DFT results

Mn2Fe2PdNi (Amm2) | HSE06 (remark: another spin order may be lower) | magnetic moment 14.60 μB per formula unit
tetragonal InTa₂Ti₂ (I4/mmm) | PBEsol | total spin moment 0.00 μB per formula unit
Zr3C2 (C2/m) | r2SCAN | M_tot 0.00 μB per formula unit
Ta2Pd3Te5 (Pnma) | r2SCAN+rVV10 | magnetic moment 0.00 μB per formula unit
Al₂Mn₃O₁₂Si₃ garnet | rev-vdW-DF2 (remark: in its own antiferromagnetic order) | magnetic moment 0.00 μB/formula unit
rhombohedral neodymium aluminate | r2SCAN+rVV10 (remark: other calculations of this phase find no net moment) | magnetic moment 3.0 μB per formula unit
BaCoO2 (P3121) | r2SCAN+U+rVV10 | magnetic moment per formula unit 0.00 μB
Ba2MnFeO6 (P4/mmm) | AM05+U | magnetic moment 7.28 μB/formula unit
cubic CdCo₂Ge (Fm3̄m) | LDA (VWN) | net magnetic moment 0.23 μB/formula unit
monoclinic As₂GaInSZn (Cm) | r2SCAN | net magnetic moment 0.00 μB/formula unit
BaMnRuH6 (P63mc) | r2SCAN | magnetic moment 0.00 μB/formula unit
Ag2AlBTe4 (I-4) | r2SCAN | net magnetic moment per f.u. 0.00 Bohr magnetons
monoclinic Cl₈InKPu₂ (P2/m) | r2SCAN+U | net magnetic moment per f.u. 0.00 Bohr magnetons
Tb3Te4 (Pbam) | r2SCAN (remark: 4f moments left out) | net magnetic moment 0.00 μB per formula unit
rhombohedral BaISn (R3̄m) | r2SCAN+rVV10 | magnetic moment 0.00 μB/formula unit
tetragonal CaPt₃Si (P4mm) | r2SCAN | magnetic moment 0.00 μB per formula unit
orthorhombic Ru₄Ti₃V (Pmmm) | r2SCAN | net magnetic moment per f.u. 0.00 Bohr magnetons
tetragonal CrRh₄ (I4/m) | v2-sregTM | net moment per formula unit 1.69 μB
tetragonal EuIrNSi (P4/nmm) | r2SCAN | net magnetic moment 0.00 μB/formula unit
CdAl4As4Se (R3m) | r2SCAN | total spin moment per formula unit 0.00 μB
rock-salt cadmium sulfide | r2SCAN | net moment 0.00 μB/formula unit
tetragonal As₄Ga₂GeHg (I4̄) | HSE06 | total spin moment 0.00 μB per formula unit
monoclinic LaO₄Sr (Cm) | r2SCAN+rVV10 (remark: the magnetic order is undecided) | total spin moment per formula unit 1.00 μB
Gd(SO4)(OH) (P21/c) | r2SCAN | M_tot 0.00 μB per formula unit
trigonal Co₂Mn₂RhSb (P3̄m1) | r2SCAN | total magnetic moment per formula unit 10.00 μB
Th5As4Se (Immm) | r2SCAN | M_tot 0.00 μB per formula unit
jamesonite FePb₄S₁₄Sb₆ | optB86b-vdW | net magnetic moment per f.u. 0.00 Bohr magnetons
tetragonal AlMnNi₅ (P4/mmm) | PBEsol+SOC (remark: not the ground state) | magnetic moment per formula unit 0.00 μB
monoclinic Cu₂O₃Tl₂ (C2/m) | r2SCAN+rVV10 (remark: the magnetic order is undecided) | magnetic moment per formula unit 0.89 μB
orthorhombic GeNb₅ (Cmmm) | r2SCAN | M_tot 0.00 μB per formula unit
tetragonal NbO₆Pb₂Ti (P4/mmm) | r2SCAN+rVV10 (remark: another spin order may be lower) | net magnetic moment per f.u. 0.70 Bohr magnetons
monoclinic CeO₆Sc₂Y (P2₁/m) | r2SCAN+U (remark: the magnetic order is undecided) | magnetic moment per formula unit 0.00 μB